Simulation summary

La2SiO4CN2 (space group P2_1/c) was studied in r2SCAN, where its unit-cell volume (40 atoms) equals 537.6 Å³ and its volume per atom equals 13.44 Å³.